Q: What does r2SCAN meta-GGA give for Sr2Ag3Zn5 [P-4m2]?
A: The plasma energy is 5.07 eV, the root-mean-square Fermi velocity is 7.02 ×10⁵ m/s, the product of resistivity and mean free path is 14.5 ×10⁻¹⁶ Ω m², the lowest Drude plasma frequency is 4.20 eV, the ħω_p (max) is 5.45 eV and the ρ0λ along the best axis is 12.1 ×10⁻¹⁶ Ω m².

Task: estimate the r2SCAN meta-GGA result for shandite-type Rh3Pb2Se2.
Answer: plasma energy 2.59 eV, root-mean-square Fermi velocity 3.54 ×10⁵ m/s, product of resistivity and mean free path 26.9 ×10⁻¹⁶ Ω m², lowest Drude plasma frequency 2.36 eV, ħω_p (max) 2.69 eV and ρ0λ along the best axis 24.6 ×10⁻¹⁶ Ω m²

Task: estimate the r2SCAN meta-GGA result for SrAgAu2In [I-4m2, no. 119].
Answer: plasma energy 5.32 eV, root-mean-square Fermi velocity 9.14 ×10⁵ m/s, product of resistivity and mean free path 16.2 ×10⁻¹⁶ Ω m², lowest Drude plasma frequency 4.88 eV, ħω_p (max) 5.53 eV and ρ0λ along the best axis 14.8 ×10⁻¹⁶ Ω m²

Task: estimate the r2SCAN meta-GGA result for Ca2LaAu2 [P21/m, no. 11].
Answer: plasma energy 2.76 eV, root-mean-square Fermi velocity 3.54 ×10⁵ m/s, product of resistivity and mean free path 24.7 ×10⁻¹⁶ Ω m², lowest Drude plasma frequency 2.25 eV, ħω_p (max) 3.37 eV and ρ0λ along the best axis 17.2 ×10⁻¹⁶ Ω m²

Task: estimate the r2SCAN meta-GGA result for Ti3CrIr2 [Cmmm, no. 65].
Answer: plasma energy 2.93 eV, root-mean-square Fermi velocity 4.26 ×10⁵ m/s, product of resistivity and mean free path 27.3 ×10⁻¹⁶ Ω m², lowest Drude plasma frequency 2.76 eV, ħω_p (max) 3.02 eV and ρ0λ along the best axis 24.1 ×10⁻¹⁶ Ω m²

Task: estimate the r2SCAN meta-GGA result for Zr2VNi9 [P4/mmm, no. 123].
Answer: plasma energy 2.32 eV, root-mean-square Fermi velocity 2.61 ×10⁵ m/s, product of resistivity and mean free path 32.4 ×10⁻¹⁶ Ω m², lowest Drude plasma frequency 1.84 eV, ħω_p (max) 2.53 eV and ρ0λ along the best axis 26.4 ×10⁻¹⁶ Ω m²

Q: What does r2SCAN meta-GGA give for CaC6 [P63/mmc, no. 194]?
A: The plasma energy is 5.91 eV, the root-mean-square Fermi velocity is 8.14 ×10⁵ m/s, the product of resistivity and mean free path is 12.0 ×10⁻¹⁶ Ω m², the lowest Drude plasma frequency is 3.51 eV, the ħω_p (max) is 6.80 eV and the ρ0λ along the best axis is 9.24 ×10⁻¹⁶ Ω m².

Task: estimate the r2SCAN meta-GGA result for NbCr2Ni9 [P4/mmm, no. 123].
Answer: plasma energy 3.02 eV, root-mean-square Fermi velocity 2.77 ×10⁵ m/s, product of resistivity and mean free path 18.5 ×10⁻¹⁶ Ω m², lowest Drude plasma frequency 1.97 eV, ħω_p (max) 3.42 eV and ρ0λ along the best axis 14.3 ×10⁻¹⁶ Ω m²

Task: estimate the r2SCAN+U result for Na4ZnCr3O8 [R-3m].
Answer: plasma energy 0.94 eV, root-mean-square Fermi velocity 1.01 ×10⁵ m/s, product of resistivity and mean free path 59.7 ×10⁻¹⁶ Ω m², lowest Drude plasma frequency 0.58 eV, ħω_p (max) 1.08 eV and ρ0λ along the best axis 48.0 ×10⁻¹⁶ Ω m²

Q: What does r2SCAN meta-GGA give for Ca2Mg3Al [R-3m, no. 166]?
A: The plasma energy is 4.73 eV, the root-mean-square Fermi velocity is 6.08 ×10⁵ m/s, the product of resistivity and mean free path is 14.5 ×10⁻¹⁶ Ω m², the lowest Drude plasma frequency is 4.44 eV, the ħω_p (max) is 5.26 eV and the ρ0λ along the best axis is 12.3 ×10⁻¹⁶ Ω m².

Task: estimate the r2SCAN meta-GGA result for Mg2TiRh5B2 [P4/mbm, no. 127].
Answer: plasma energy 3.53 eV, root-mean-square Fermi velocity 5.32 ×10⁵ m/s, product of resistivity and mean free path 22.5 ×10⁻¹⁶ Ω m², lowest Drude plasma frequency 2.92 eV, ħω_p (max) 4.50 eV and ρ0λ along the best axis 14.6 ×10⁻¹⁶ Ω m²

Q: What does r2SCAN meta-GGA give for CsCl-type YbRu?
A: The plasma energy is 6.43 eV, the root-mean-square Fermi velocity is 4.41 ×10⁵ m/s and the product of resistivity and mean free path is 6.94 ×10⁻¹⁶ Ω m².

Task: estimate the r2SCAN meta-GGA result for Cu2MnAlSe4 [I-4, no. 82].
Answer: plasma energy 2.09 eV, root-mean-square Fermi velocity 2.88 ×10⁵ m/s, product of resistivity and mean free path 37.6 ×10⁻¹⁶ Ω m², lowest Drude plasma frequency 2.08 eV, ħω_p (max) 2.10 eV and ρ0λ along the best axis 35.8 ×10⁻¹⁶ Ω m²

Task: estimate the r2SCAN meta-GGA result for Ca2AuZn3Al4 [P-4m2, no. 115].
Answer: plasma energy 5.94 eV, root-mean-square Fermi velocity 8.61 ×10⁵ m/s, product of resistivity and mean free path 12.3 ×10⁻¹⁶ Ω m², lowest Drude plasma frequency 5.41 eV, ħω_p (max) 6.19 eV and ρ0λ along the best axis 11.2 ×10⁻¹⁶ Ω m²

Task: estimate the r2SCAN meta-GGA result for Ta12P7 [P-6].
Answer: plasma energy 1.64 eV, root-mean-square Fermi velocity 2.20 ×10⁵ m/s, product of resistivity and mean free path 43.2 ×10⁻¹⁶ Ω m², lowest Drude plasma frequency 1.42 eV, ħω_p (max) 2.00 eV and ρ0λ along the best axis 30.5 ×10⁻¹⁶ Ω m²

Task: estimate the r2SCAN+U result for NiBO3 [R-3c, no. 167].
Answer: plasma energy 2.15 eV, root-mean-square Fermi velocity 2.72 ×10⁵ m/s, product of resistivity and mean free path 30.9 ×10⁻¹⁶ Ω m², lowest Drude plasma frequency 2.13 eV, ħω_p (max) 2.19 eV and ρ0λ along the best axis 30.7 ×10⁻¹⁶ Ω m²

Task: estimate the r2SCAN meta-GGA result for Sm2Fe17H3 [R-3m, no. 166].
Answer: plasma energy 2.90 eV, root-mean-square Fermi velocity 2.80 ×10⁵ m/s, product of resistivity and mean free path 20.9 ×10⁻¹⁶ Ω m², lowest Drude plasma frequency 2.74 eV, ħω_p (max) 3.20 eV and ρ0λ along the best axis 16.5 ×10⁻¹⁶ Ω m²

Task: estimate the r2SCAN meta-GGA result for Mn3Co4Ga [I4/mmm, no. 139].
Answer: plasma energy 2.87 eV, root-mean-square Fermi velocity 2.50 ×10⁵ m/s, product of resistivity and mean free path 16.9 ×10⁻¹⁶ Ω m², lowest Drude plasma frequency 2.57 eV, ħω_p (max) 3.00 eV and ρ0λ along the best axis 15.1 ×10⁻¹⁶ Ω m²

Task: estimate the r2SCAN meta-GGA result for La2MnRh3Sb4 [P-4m2, no. 115].
Answer: plasma energy 3.38 eV, root-mean-square Fermi velocity 4.72 ×10⁵ m/s, product of resistivity and mean free path 22.3 ×10⁻¹⁶ Ω m², lowest Drude plasma frequency 1.83 eV, ħω_p (max) 3.94 eV and ρ0λ along the best axis 16.8 ×10⁻¹⁶ Ω m²

Q: What does r2SCAN meta-GGA give for Cu2AsS3 [Cmc21, no. 36]?
A: The plasma energy is 2.38 eV, the root-mean-square Fermi velocity is 2.76 ×10⁵ m/s, the product of resistivity and mean free path is 25.2 ×10⁻¹⁶ Ω m², the lowest Drude plasma frequency is 1.87 eV, the ħω_p (max) is 3.02 eV and the ρ0λ along the best axis is 16.3 ×10⁻¹⁶ Ω m².

Q: What does r2SCAN meta-GGA give for SrMg4Ag [Pmma, no. 51]?
A: The plasma energy is 4.59 eV, the root-mean-square Fermi velocity is 6.65 ×10⁵ m/s, the product of resistivity and mean free path is 16.8 ×10⁻¹⁶ Ω m², the lowest Drude plasma frequency is 3.24 eV, the ħω_p (max) is 5.36 eV and the ρ0λ along the best axis is 12.7 ×10⁻¹⁶ Ω m².

Task: estimate the r2SCAN meta-GGA result for Zr6PdAl2 [P-62m, no. 189].
Answer: plasma energy 3.79 eV, root-mean-square Fermi velocity 3.44 ×10⁵ m/s, product of resistivity and mean free path 12.6 ×10⁻¹⁶ Ω m², lowest Drude plasma frequency 2.48 eV, ħω_p (max) 5.55 eV and ρ0λ along the best axis 6.62 ×10⁻¹⁶ Ω m²

Task: estimate the r2SCAN meta-GGA result for Sc3MgN [Pm-3m, no. 221].
Answer: plasma energy 1.24 eV, root-mean-square Fermi velocity 1.13 ×10⁵ m/s and product of resistivity and mean free path 43.6 ×10⁻¹⁶ Ω m²

Task: estimate the r2SCAN meta-GGA result for CaLaCu2Ge4 [Amm2, no. 38].
Answer: plasma energy 4.03 eV, root-mean-square Fermi velocity 6.50 ×10⁵ m/s, product of resistivity and mean free path 20.9 ×10⁻¹⁶ Ω m², lowest Drude plasma frequency 2.84 eV, ħω_p (max) 4.54 eV and ρ0λ along the best axis 17.2 ×10⁻¹⁶ Ω m²

Q: What does r2SCAN meta-GGA give for Mg2RhIn [P4/mmm, no. 123]?
A: The plasma energy is 6.64 eV, the root-mean-square Fermi velocity is 10.0 ×10⁵ m/s, the product of resistivity and mean free path is 11.7 ×10⁻¹⁶ Ω m², the lowest Drude plasma frequency is 6.18 eV, the ħω_p (max) is 7.47 eV and the ρ0λ along the best axis is 9.23 ×10⁻¹⁶ Ω m².

Task: estimate the r2SCAN meta-GGA result for LaIr2GaSn [P4/nmm, no. 129].
Answer: plasma energy 3.64 eV, root-mean-square Fermi velocity 3.91 ×10⁵ m/s, product of resistivity and mean free path 15.7 ×10⁻¹⁶ Ω m², lowest Drude plasma frequency 2.98 eV, ħω_p (max) 3.93 eV and ρ0λ along the best axis 13.9 ×10⁻¹⁶ Ω m²

Task: estimate the r2SCAN meta-GGA result for Sc8IrGa3 [P63mc].
Answer: plasma energy 0.51 eV, root-mean-square Fermi velocity 1.70 ×10⁵ m/s, product of resistivity and mean free path 355 ×10⁻¹⁶ Ω m², lowest Drude plasma frequency 0.39 eV, ħω_p (max) 0.57 eV and ρ0λ along the best axis 312 ×10⁻¹⁶ Ω m²

Task: estimate the r2SCAN meta-GGA result for CaFe2Al10 [Cmcm, no. 63].
Answer: plasma energy 2.21 eV, root-mean-square Fermi velocity 4.13 ×10⁵ m/s, product of resistivity and mean free path 49.3 ×10⁻¹⁶ Ω m², lowest Drude plasma frequency 2.11 eV, ħω_p (max) 2.30 eV and ρ0λ along the best axis 48.4 ×10⁻¹⁶ Ω m²

Q: What does r2SCAN meta-GGA give for Th2OsInPb [P21/m, no. 11]?
A: The plasma energy is 3.59 eV, the root-mean-square Fermi velocity is 4.71 ×10⁵ m/s, the product of resistivity and mean free path is 19.5 ×10⁻¹⁶ Ω m², the lowest Drude plasma frequency is 2.52 eV, the ħω_p (max) is 4.37 eV and the ρ0λ along the best axis is 14.3 ×10⁻¹⁶ Ω m².

Task: estimate the r2SCAN meta-GGA result for Sc2GaAlC [P4/mmm, no. 123].
Answer: plasma energy 2.29 eV, root-mean-square Fermi velocity 5.22 ×10⁵ m/s, product of resistivity and mean free path 51.5 ×10⁻¹⁶ Ω m², lowest Drude plasma frequency 2.27 eV, ħω_p (max) 2.31 eV and ρ0λ along the best axis 48.3 ×10⁻¹⁶ Ω m²

Task: estimate the r2SCAN meta-GGA result for Pd8SnTe2 [C2/m, no. 12].
Answer: plasma energy 3.67 eV, root-mean-square Fermi velocity 4.98 ×10⁵ m/s, product of resistivity and mean free path 19.8 ×10⁻¹⁶ Ω m², lowest Drude plasma frequency 2.88 eV, ħω_p (max) 4.36 eV and ρ0λ along the best axis 14.8 ×10⁻¹⁶ Ω m²

Task: estimate the r2SCAN meta-GGA result for Zn11In [I41/amd, no. 141].
Answer: plasma energy 5.44 eV, root-mean-square Fermi velocity 8.55 ×10⁵ m/s, product of resistivity and mean free path 15.2 ×10⁻¹⁶ Ω m², lowest Drude plasma frequency 5.18 eV, ħω_p (max) 5.92 eV and ρ0λ along the best axis 13.2 ×10⁻¹⁶ Ω m²